Calculated properties

- As2 Mg1 [I4<sub>1</sub>22, no. 98]: DFT-r2SCAN mean coefficient of linear thermal expansion at room temperature 6.790 ×10⁻⁶ K⁻¹, Grüneisen parameter at room temperature 0.542, isobaric heat capacity C<sub>p</sub> at room temperature 69.81 J/(mol K), entropy at 298.15 K 97.92 J/(mol K)
- antiperovskite La<sub>3</sub>InN: DFT-PBEsol mean coefficient of linear thermal expansion at room temperature 8.366 ×10⁻⁶ K⁻¹, Grüneisen parameter at room temperature 1.173, isobaric heat capacity C<sub>p</sub> at room temperature 121.80 J/(mol K), entropy at 298.15 K 207.35 J/(mol K)